Simulation summary

CaPt3Ge [P4mm, tetragonal] / r2SCAN / bare intraband plasma frequency ħω_p: 4.58 eV / minimum Drude plasma frequency over polarization directions: 4.23 eV / first (lowest) plasmon energy: 9.09 eV / plasmonic quality factor −ε_1/ε_2 at 633 nm: 0.39 / opaque-surface solar absorptance α_sol: 39 % / light transmittance τ_v of a 10 nm layer: 21 %
ThHg3 [P63/mmc, hexagonal] / r2SCAN / bare intraband plasma frequency ħω_p: 4.08 eV / minimum Drude plasma frequency over polarization directions: 3.97 eV / first (lowest) plasmon energy: 12.69 eV / plasmonic quality factor −ε_1/ε_2 at 633 nm: 0.76 / opaque-surface solar absorptance α_sol: 34 % / light transmittance τ_v of a 10 nm layer: 34 %